At the r2SCAN+rVV10 level, PbYb2S4 in Pnma shows an E_hull of 93 meV per atom, an atomization energy per atom of 4.46 eV per atom, an electronic density of states at the Fermi level N(E_F) of 1.27 per eV per atom, a γ_band of 20.86 mJ/(mol K²), a crystal density of 6.67 g/cm³ and a formation enthalpy with spin-orbit coupling of -1.597 eV per atom. Experiment gives PbYb2S4 (phase not stated) a density of 6.902 g/cm³ (orthorhombic, X-ray density).
According to r2SCAN, MnCu3Au3 in P63/m has an E_hull of 97 meV per atom, an atomization energy per atom of 3.65 eV per atom, an electronic density of states at the Fermi level N(E_F) of 0.31 per eV per atom, a γ_band of 5.18 mJ/(mol K²), a crystal density of 13.37 g/cm³ and a formation enthalpy with spin-orbit coupling of -0.065 eV per atom.
According to r2SCAN, Sc2ZrAg in Imm2 has an E_hull of 101 meV per atom, an atomization energy per atom of 4.20 eV per atom, an electronic density of states at the Fermi level N(E_F) of 0.71 per eV per atom, a γ_band of 6.72 mJ/(mol K²) and a crystal density of 5.49 g/cm³.
At the r2SCAN level, Ba2Mg3Pd2 in C2/m shows an E_hull of 25 meV per atom, an atomization energy per atom of 2.92 eV per atom, an electronic density of states at the Fermi level N(E_F) of 0.51 per eV per atom, a γ_band of 8.40 mJ/(mol K²) and a crystal density of 4.86 g/cm³.
According to r2SCAN, Rb4NaMg3F12 in Im-3m has an E_hull of 25 meV per atom, an atomization energy per atom of 4.22 eV per atom, an electronic density of states at the Fermi level N(E_F) of 0.66 per eV per atom, a γ_band of 31.0 mJ/(mol K²) and a crystal density of 3.88 g/cm³.
According to r2SCAN, MgRh6SiAs3 in P-6m2 has an E_hull of 0.0 meV per atom, an atomization energy per atom of 5.01 eV per atom, an electronic density of states at the Fermi level N(E_F) of 0.43 per eV per atom, a γ_band of 11.1 mJ/(mol K²) and a crystal density of 9.11 g/cm³.
At the r2SCAN, harmonic, at constant volume level, Ni12Al11Si in P3 shows a harmonic heat capacity at 298 K by r2SCAN of 521 J/(mol K).
At the PBEsol+DMFT level, LuTi2Ir2 in I4/mmm shows a coefficient of the T-linear term in the electronic heat capacity of 12.705 mJ/(mol K²).